Simulation summary

Q: What does DFT-r2SCAN give for tetragonal LaVO4?
A: The mass density is 4.62 g cm⁻³, the energy relative to the most stable decomposition products is -172 meV per atom and the atomisation energy per atom is 6.61 eV atom⁻¹.

Task: estimate the DFT-r2SCAN result for MnThN2 (P3121).
Answer: mass density 9.12 g cm⁻³ and atomisation energy per atom 5.95 eV atom⁻¹

Q: What does r²SCAN+D4 give for Ta2Mo2O11 (R-3m)?
A: The mass density is 5.23 g cm⁻³ and the energy relative to the most stable decomposition products is 1 meV per atom.

Q: What does DFT-PBE give for CuS (I41/acd, tetragonal) (no spin)?
A: The mass density is 5.02 g cm⁻³, the atomisation energy per atom is 3.39 eV atom⁻¹ and the density of states at the Fermi level is 0.42 per eV per atom.
Measurements on CuS (P63/mmc) find a density of 4.6 g/cm³ (288 to 298 K) and a cohesive energy of 670.2 kJ/mol (298.15 K, atomisation enthalpy at 298 K).

Task: estimate the DFT-r2SCAN result for Th2Ni3S2 (P21/m, monoclinic).
Answer: mass density 9.13 g cm⁻³, atomisation energy per atom 5.73 eV atom⁻¹ and density of states at the Fermi level 0.464 per eV per atom

Q: What does DFT-r2SCAN give for Rb3Cl2F3 (P4/mmm, tetragonal)?
A: The mass density is 3.27 g cm⁻³, the energy relative to the most stable decomposition products is 6 meV per atom and the atomisation energy per atom is 3.15 eV atom⁻¹.

Task: estimate the DFT-r2SCAN result for CsBaTa2S6 (P-3m1).
Answer: mass density 5.37 g cm⁻³, atomisation energy per atom 5.21 eV atom⁻¹ and density of states at the Fermi level 0.017 per eV per atom

Q: What does DFT-r2SCAN give for Cs2NaBiCl6 (Fm-3m)?
A: The mass density is 3.67 g cm⁻³, the energy relative to the most stable decomposition products is -11 meV per atom and the atomisation energy per atom is 3.13 eV atom⁻¹.

Task: estimate the r²SCAN+rVV10 result for La4B2N5 (C2/m, monoclinic).
Answer: mass density 6.58 g cm⁻³, energy relative to the most stable decomposition products -1 meV per atom, atomisation energy per atom 6.45 eV atom⁻¹ and density of states at the Fermi level 0.11 per eV per atom

Task: estimate the r²SCAN+U result for K3Mn2As2F13 (C2/m, monoclinic).
Answer: mass density 3.36 g cm⁻³ and energy relative to the most stable decomposition products 29 meV per atom

Q: What does DFT-r2SCAN give for Mo2N (Fd-3m)?
A: The mass density is 9.52 g cm⁻³, the atomisation energy per atom is 5.63 eV atom⁻¹ and the density of states at the Fermi level is 0.57 per eV per atom.
Experimentally, Mo2N (cubic, Fm-3m) has a density of 9.46 g/cm³ (298 K).

Q: What does DFT-PBE give for VO2(M)?
A: The mass density is 4.62 g cm⁻³, the energy relative to the most stable decomposition products is 27 meV per atom, the atomisation energy per atom is 6.22 eV atom⁻¹ and the density of states at the Fermi level is 0.44 per eV per atom.
In experiments on it, the density is 4.65 g/cm³ and the cohesive energy is 5.96 eV per atom (heats of formation).

Q: What does DFT-PBE give for NaCuBr2 (R-3m, rhombohedral)?
A: The mass density is 3.01 g cm⁻³, the energy relative to the most stable decomposition products is 32 meV per atom and the atomisation energy per atom is 2.72 eV atom⁻¹.

Task: estimate the DFT-r2SCAN result for CePtSn (P63mc, hexagonal).
Answer: mass density 10.55 g cm⁻³, energy relative to the most stable decomposition products 69 meV per atom, atomisation energy per atom 5.35 eV atom⁻¹ and density of states at the Fermi level 1.25 per eV per atom

Q: What does r²SCAN+U give for tetragonal LiYO2?
A: The mass density is 4.16 g cm⁻³ and the energy relative to the most stable decomposition products is 32 meV per atom.
As measured, LiYO2 (phase not stated) has a density of 4.12 g/cm³.

Q: What does DFT-r2SCAN give for SrAlSbTe4 (P-1, triclinic)?
A: The mass density is 4.66 g cm⁻³, the energy relative to the most stable decomposition products is 91 meV per atom, the atomisation energy per atom is 3.18 eV atom⁻¹ and the density of states at the Fermi level is 0.10 per eV per atom.

Task: estimate the DFT-r2SCAN result for CsBiW2O8 (P-3, trigonal).
Answer: mass density 5.27 g cm⁻³ and atomisation energy per atom 5.60 eV atom⁻¹

Q: What does DFT-PBE give for LaRhIn2 (Cmcm, orthorhombic)?
A: The mass density is 8.28 g cm⁻³, the atomisation energy per atom is 4.30 eV atom⁻¹ and the density of states at the Fermi level is 0.47 per eV per atom.

Q: What does DFT-r2SCAN give for MgGa2Te4 (I-4, tetragonal)?
A: The mass density is 4.89 g cm⁻³, the energy relative to the most stable decomposition products is -7 meV per atom and the atomisation energy per atom is 2.95 eV atom⁻¹.

Q: What does r²SCAN+rVV10 give for S2Br2 (Aea2, orthorhombic)?
A: The mass density is 3.26 g cm⁻³, the energy relative to the most stable decomposition products is -22 meV per atom and the atomisation energy per atom is 2.33 eV atom⁻¹.

Q: What does DFT-r2SCAN give for MnCo2Zn (Fm-3m, cubic)?
A: The mass density is 8.43 g cm⁻³, the atomisation energy per atom is 3.53 eV atom⁻¹ and the density of states at the Fermi level is 0.49 per eV per atom.

Task: estimate the DFT-r2SCAN result for Ba3YBi2 (P4/mmm, tetragonal) (no spin).
Answer: mass density 6.16 g cm⁻³, atomisation energy per atom 3.38 eV atom⁻¹ and density of states at the Fermi level 0.957 per eV per atom

Q: What does DFT-PBE give for antifluorite Na2S (Fm-3m)?
A: The mass density is 1.83 g cm⁻³, the energy relative to the most stable decomposition products is -522 meV per atom and the atomisation energy per atom is 2.82 eV atom⁻¹.
In experiments on Na2S (Fm-3m), the density is 1.856 g/cm³ (293 K) and the cohesive energy is 204.7 kcal/mol.

Q: What does DFT-PBE give for GdCr2B6 (Immm, orthorhombic)?
A: The mass density is 6.53 g cm⁻³, the energy relative to the most stable decomposition products is -5 meV per atom, the atomisation energy per atom is 6.07 eV atom⁻¹ and the density of states at the Fermi level is 0.44 per eV per atom.

Q: What does DFT-r2SCAN give for Rb2FeVO5 (P212121, orthorhombic)?
A: The mass density is 3.34 g cm⁻³, the energy relative to the most stable decomposition products is 16 meV per atom and the atomisation energy per atom is 5.01 eV atom⁻¹.

Task: estimate the DFT-r2SCAN result for pyrite-type CuS2.
Answer: mass density 4.38 g cm⁻³, energy relative to the most stable decomposition products 10 meV per atom, atomisation energy per atom 3.45 eV atom⁻¹ and density of states at the Fermi level 0.48 per eV per atom
In the lab, it shows a density of 4.24 g/cm³ (pyrite type).

Task: estimate the r²SCAN+U result for CrAcO3 (Pm-3m).
Answer: mass density 8.88 g cm⁻³ and energy relative to the most stable decomposition products -164 meV per atom

Task: estimate the DFT-r2SCAN result for BaCu2GeS4 (I-42m).
Answer: mass density 4.50 g cm⁻³, energy relative to the most stable decomposition products 63 meV per atom and atomisation energy per atom 4.08 eV atom⁻¹
When BaCu2GeS4 (trigonal) is measured, the density is 4.32 g/cm³ (experimental density).

Task: estimate the DFT-r2SCAN result for Sc3TlB (Pm-3m, cubic).
Answer: mass density 5.69 g cm⁻³, atomisation energy per atom 4.51 eV atom⁻¹ and density of states at the Fermi level 0.78 per eV per atom

Task: estimate the r²SCAN+rVV10 result for InSnI3 (R-3, rhombohedral).
Answer: mass density 4.70 g cm⁻³, energy relative to the most stable decomposition products 51 meV per atom and atomisation energy per atom 2.54 eV atom⁻¹

Task: estimate the r²SCAN+rVV10 result for RbAcSiSe4 (P21, monoclinic).
Answer: mass density 5.07 g cm⁻³ and atomisation energy per atom 4.43 eV atom⁻¹

Task: estimate the DFT-r2SCAN result for SrRu2Ge2 (P4/nmm, tetragonal).
Answer: mass density 7.68 g cm⁻³, atomisation energy per atom 4.83 eV atom⁻¹ and density of states at the Fermi level 0.55 per eV per atom